First-principles data

compound, method, work of separation [J/m²], shortest distance across [Å], interface dipole [eV]
monoclinic LaNbO4 (010) deposited on orthorhombic Ta3N5 (110), r²SCAN+rVV10, 1.42, 2.06, -1.02